Simulation summary

DFT-PBEsol run on BaSrZr2O6 (space group P4/mmm) finished: cell volume V = 144.2 Å³, number of formula units Z = 1, volume per atom = 14.42 Å³
rVV10 run on HfZrSnSe6 (space group P312, trigonal) finished: cell volume V (Z = 1) = 238.2 Å³
DFT-PBE run on ZrTaNbSi6 (space group P2) finished: cell volume V = 137.8 Å³, number of formula units Z = 1
PET-MAD-S 1.6 (machine-learned potential) run on InB3AsSb3 (space group P3m1, trigonal) finished: cell volume V (8 atoms) = 167.7 Å³, volume per atom = 20.96 Å³
DFT-r2SCAN run on BiHf15N8 (space group Imm2) finished: cell volume V (48 atoms) = 753.6 Å³
r²SCAN+rVV10 run on C11H18O3S2 (space group P2_1, monoclinic) finished: cell volume V = 595.0 Å³, number of atoms in the cell = 68, volume per atom = 8.750 Å³
DFT-r2SCAN run on La2Zn3NiAl2 (space group P3m1, trigonal) finished: cell volume V (Z = 1) = 166.1 Å³, volume per atom = 20.76 Å³
DFT (LDA) run on BaAl2ZrO6 (space group R32, rhombohedral) finished: cell volume V (hexagonal axes, 30 atoms) = 313.0 Å³, volume per atom = 10.43 Å³
SevenNet-0 (machine-learned potential) run on BaMn2As2 (space group I4/mmm) finished: cell volume V = 209.7 Å³, number of atoms in the cell = 10, volume per atom = 20.97 Å³
DFT-r2SCAN run on TaNb2Ir3 (space group P4/mmm, tetragonal) finished: cell volume V (6 atoms) = 95.04 Å³, volume per atom = 15.84 Å³
DFT-r2SCAN run on TiTa3Nb3 (space group P2_1/m, monoclinic) finished: cell volume V (14 atoms) = 250.5 Å³, volume per atom = 17.89 Å³
DFT-r2SCAN run on CrGa2 (space group P4/mmm, tetragonal) finished: cell volume V (3 atoms) = 51.42 Å³, volume per atom = 17.14 Å³